Calculated properties

* Bi5CsS8 in C2/m: HSE06 theoretical smallest valence-to-conduction band separation at the same k-point 1.69 eV, theoretical fundamental gap including spin–orbit effects 1.10 eV
* MgCs2Br4 in Pnma: HSE06 theoretical VBM–CBM gap 5.4 eV